Computed values

Within DFT-r2SCAN, tetragonal B4EuIr4 [#86] is found to have an Im ε_inter at ħω = 3 eV of 14 and an Im ε_inter at ħω = 5 eV of 9.2. Within DFT-r2SCAN, orthorhombic lithium tetrathioantimonate [#31] is found to have a depth of the in-gap state of the self-trapped hole of 1.23 eV and an energy gain upon hole self-trapping of 0.28 eV. tetragonal AlB2Ir5Mg2 [#127] was studied in r2SCAN + spin-orbit coupling (remark: The undoped crystal's own electrons and holes change the coefficient by 10 μV/K or more up to 10²¹ per cm³ at 300 K, up to 10²¹ at 600 K and up to 10²¹ at 900 K, and the second set's often at heavier doping and lower temperature too. Those values hang on the overlap, and on giving electrons and holes the same relaxation time. r2SCAN can close a real gap), where its a-axis Seebeck coefficient α_a (undoped, T = 300 K) equals -5 uV/K, its a-axis Seebeck coefficient α_a (undoped, T = 600 K) equals -11 uV/K, its a-axis Seebeck coefficient α_a (undoped, T = 900 K) equals -13 uV/K, its undoped c-axis Seebeck coefficient at 300 K equals 14 uV/K, its undoped c-axis Seebeck coefficient at 600 K equals 22 uV/K and its undoped c-axis Seebeck coefficient at 900 K equals 28 uV/K. Within DFT-r2SCAN, rhombohedral magnesium hafnate [#148] is found to have a shear modulus of 82.3 GPa, a Young modulus of 211 GPa, a Poisson's ratio of 0.28, a crystallographic density D_x of 7.27 g cm⁻³, an inverse volume compressibility of 158 GPa and a universal anisotropy index A^U of 0.32. Within DFT-r2SCAN, monoclinic Ga3SnZn [#11] is found to have a R(450 nm) of 80 %, a R(550 nm) of 81 %, a R(633 nm) of 82 % and a R(650 nm) of 82 %. Within r2SCAN+rVV10, a hexagonal Mg (0001)/α-Ti3AlC2 (0001) stack is found to have a work of separation W_sep of 2.98 J m⁻², a shortest distance across the interface of 3.08 Å and a work function difference (Mg minus Ti3AlC2) of -0.947 eV. monoclinic Ba2Cl7Sc [#4] was studied in r2SCAN+rVV10, where its ΔE_f equals -2.8 eV atom⁻¹. AgCrRh2 [P4/mmm] was studied in WC, where its calculated E_gap equals 0.0 eV. Within r2SCAN shifted to the HSE06 gap, orthorhombic ordered Cd0.25Zn0.75O [#31] is found to have a calculated optical absorption onset relative to E_g of 0.01 eV, an optical absorption edge at 10 μm⁻¹ (direct transitions only) of 2.59 eV, an absorption coefficient at 589 nm from direct transitions of 3.9 per μm and a photovoltaic efficiency limit of a 0.5 μm film from direct optical transitions of 22.5 %. triclinic Cs2H6HgZn2 [#2] was studied in DFT-HSE06, where its calculated min. direct gap equals 3.93 eV, its calculated electronic band gap E_g with SOC included equals 3.33 eV and its calculated lowest direct bandgap including spin-orbit interaction equals 3.81 eV. BaRh3B2 [P6/mmm] (+1% biaxial strain in the (0001) plane) was studied in DFT-PBEsol (remark: without LO-TO splitting), where its ω_max(Γ) equals 550 cm-1. monoclinic CaCu3F12Rb2 [#12] was studied in DFT-r2SCAN, where its shortest Cu–F bond length equals 1.86 Å, its shortest Ca–F bond length equals 2.27 Å and its shortest Rb–F bond length equals 2.82 Å.